When hollandite BaRu6O12 (P4/n) is calculated with DFT (r2SCAN), the Ba 5p PDOS per atom integrated over occupied states is 5.9, the occupied Ba 5p band centre relative to EF is -12.83 eV, the Ru 4d PDOS per atom integrated over occupied states is 6.1, the occupied Ru 4d band centre relative to EF is -3.22 eV, the O 2p PDOS per atom integrated over occupied states is 4.8 and the occupied O 2p band centre relative to EF is -5.11 eV.

We ran r2SCAN+rVV10 on AgAuSb4 (P21/c) and found that its Ag 4d PDOS per atom integrated over occupied states is 9.7, its occupied Ag 4d band centre relative to EF is -5.54 eV, its Au 5d PDOS per atom integrated over occupied states is 9.5, its occupied Au 5d band centre relative to EF is -5.50 eV, its Sb 5s PDOS per atom integrated over occupied states is 1.8 and its occupied Sb 5s band centre relative to EF is -9.27 eV.

When YZn10Ga2 (Fmmm) is calculated with DFT (r2SCAN), the Y 4d PDOS per atom integrated over occupied states is 2.9, the occupied Y 4d band centre relative to EF is -2.42 eV, the Zn 3d PDOS per atom integrated over occupied states is 10, the occupied Zn 3d band centre relative to EF is -8.01 eV, the Ga 4s PDOS per atom integrated over occupied states is 1.3 and the occupied Ga 4s band centre relative to EF is -7.29 eV.

We ran DFT (r2SCAN) on Ni8B2As (C2/m) and found that its Ni 3d PDOS per atom integrated over occupied states is 8.8, its occupied Ni 3d band centre relative to EF is -2.11 eV, its B 2p PDOS per atom integrated over occupied states is 2.8, its occupied B 2p band centre relative to EF is -4.79 eV, its As 4s PDOS per atom integrated over occupied states is 1.6 and its occupied As 4s band centre relative to EF is -12.74 eV.

When LaYPd4 (Cmcm) is calculated with DFT (r2SCAN), the Pd 4d PDOS per atom integrated over occupied states is 9.3 and the occupied Pd 4d band centre relative to EF is -3.21 eV.

We ran r2SCAN+U on Rb3HgNi2F9 (P-3m1) and found that its Rb 4p PDOS per atom integrated over occupied states is 6.0, its centre of gravity of the occupied Rb 4p states with respect to the top of the valence band is -7.85 eV, its Hg 5d PDOS per atom integrated over occupied states is 9.9, its centre of gravity of the occupied Hg 5d states with respect to the top of the valence band is -4.07 eV, its Ni 3d PDOS per atom integrated over occupied states is 8.1 and its centre of gravity of the occupied Ni 3d states with respect to the top of the valence band is -1.58 eV.

We ran DFT (r2SCAN) on YGa3Al2 (C2/c) and found that its Al 3p PDOS per atom integrated over occupied states is 2.1 and its occupied Al 3p band centre relative to EF is -3.65 eV.

We ran DFT (r2SCAN) on Y3Rh4Ge13 (Pm-3n) and found that its Y 4d PDOS per atom integrated over occupied states is 2.1, its occupied Y 4d band centre relative to EF is -3.49 eV, its Rh 4d PDOS per atom integrated over occupied states is 8.3, its occupied Rh 4d band centre relative to EF is -3.52 eV, its Ge 4s PDOS per atom integrated over occupied states is 1.5 and its occupied Ge 4s band centre relative to EF is -8.55 eV.

We ran r2SCAN+rVV10 on C41H35FeNP2 (P1) and found that its N 2p PDOS per atom integrated over occupied states is 3.6, its centre of gravity of the occupied N 2p states with respect to the top of the valence band is -3.93 eV, its H 1s PDOS per atom integrated over occupied states is 0.7, its centre of gravity of the occupied H 1s states with respect to the top of the valence band is -6.87 eV, its Fe 3d PDOS per atom integrated over occupied states is 6.9 and its centre of gravity of the occupied Fe 3d states with respect to the top of the valence band is -1.32 eV.

When BiPt2Te3 (P-3m1) is calculated with r2SCAN+rVV10, the Te 5s PDOS per atom integrated over occupied states is 1.9, the occupied Te 5s band centre relative to EF is -11.99 eV, the Te 5p PDOS per atom integrated over occupied states is 4.1 and the occupied Te 5p band centre relative to EF is -3.85 eV.

When Sr2Pt7Al12 (P-6) is calculated with DFT (r2SCAN), the Pt 5d PDOS per atom integrated over occupied states is 9.1, the occupied Pt 5d band centre relative to EF is -4.17 eV, the Al 3p PDOS per atom integrated over occupied states is 2.2 and the occupied Al 3p band centre relative to EF is -3.90 eV.

When NaSr2PuO6 (P21/c) is calculated with r2SCAN+U, the Pu 6d PDOS per atom integrated over occupied states is 1.7, the centre of gravity of the occupied Pu 6d states with respect to the top of the valence band is -3.04 eV, the Pu 5f PDOS per atom integrated over occupied states is 4.7, the centre of gravity of the occupied Pu 5f states with respect to the top of the valence band is -1.72 eV, the O 2p PDOS per atom integrated over occupied states is 4.8 and the centre of gravity of the occupied O 2p states with respect to the top of the valence band is -1.75 eV.

We ran DFT (r2SCAN) on Ca2Ni3PtP4 (P-4m2) and found that its Ni 3d PDOS per atom integrated over occupied states is 8.9, its occupied Ni 3d band centre relative to EF is -2.42 eV, its Pt 5d PDOS per atom integrated over occupied states is 9.0, its occupied Pt 5d band centre relative to EF is -4.31 eV, its P 3p PDOS per atom integrated over occupied states is 4.0 and its occupied P 3p band centre relative to EF is -4.45 eV.

When Hg4Te2SeS (I-42m) is calculated with r2SCAN+rVV10, the Se 4p PDOS per atom integrated over occupied states is 5.0, the occupied Se 4p band centre relative to EF is -2.67 eV, the S 3p PDOS per atom integrated over occupied states is 5.0 and the occupied S 3p band centre relative to EF is -3.13 eV.

We ran r2SCAN+rVV10 on W2MoSe4S2 (P3m1) and found that its S 3p PDOS per atom integrated over occupied states is 4.3 and its centre of gravity of the occupied S 3p states with respect to the top of the valence band is -4.15 eV.

When Sc2TeSe2 (Immm) is calculated with r2SCAN+rVV10, the Sc 3d PDOS per atom integrated over occupied states is 1.7, the Te 5s PDOS per atom integrated over occupied states is 1.7, the centre of gravity of the occupied Te 5s states with respect to the top of the valence band is -10.58 eV, the Te 5p PDOS per atom integrated over occupied states is 4.7, the centre of gravity of the occupied Te 5p states with respect to the top of the valence band is -1.99 eV and the Se 4p PDOS per atom integrated over occupied states is 4.7.